formula  system  functional  remark  CTL standard deviation across sites, (0/-1), relative to E_VBM [eV]
amorphous WO3  interstitial O  HSE06  this method failed its lab check; a learned potential made the glass; often metastable  0.35